Computed values

NaCl-type LiI, (110)-oriented surface, 8.4 Å slab by HSE → calculated bandgap 4.7 eV [experimental value: bulk LiI (rock salt, Fm-3m): band gap = 6.1 eV (mostly low-temperature values)]